Computed values

HSE predicts that LiV6O7 in R-3 has a unit cell volume (hexagonal axes) of 402.8 Å³ and a number of atoms in the cell of 42.